Simulation summary

Formula; Space group; Method; Result
face-centered cubic Ti; -; PBEsol; "cell volume 66.75 Å³; number of atoms in the cell 4"
Co2Ir2NiCu3; P1; MACE-MPA-0 (machine-learned potential); "cell volume 198.1 Å³; number of formula units Z 2"
Nb7B2; I4/mmm, tetragonal; r2SCAN; "unit cell volume 279.0 Å³; number of atoms in the cell 18"
hexagonal diamond Si; -; GFN1-xTB (tight binding); "volume of the conventional unit cell 88.12 Å³; number of atoms in the cell 4"